Task: estimate the DFT-LDA result for NbW₆Mo (space group P4/mmm, tetragonal).
Answer: electronic DOS in a window of about ±0.2 eV centered on the Fermi energy 0.404 states/eV per atom

Q: What does DFT (PBEsol) give for ZrPdGe₂ (space group P4/nmm, tetragonal)?
A: The electronic DOS in a window of about ±0.2 eV centered on the Fermi energy is 0.538 states/eV per atom.

Q: What does hybrid DFT (HSE06) give for C54 titanium disilicide (-2.4% (001) biaxial strain)?
A: The electronic DOS in a window of about ±0.2 eV centered on the Fermi energy is 0.287 states/eV per atom, the energy difference ΔE with respect to the unstrained lattice is 18.25 meV atom⁻¹ and the mean in-plane stress (negative in compression) is -9.552 GPa.

Task: estimate the DFT (r2SCAN) result for the (11-20) surface of La2SbSe (space group R-3m) (6.6 Å film).
Answer: electronic DOS in a window of about ±0.2 eV centered on the Fermi energy 0.425 states/eV per atom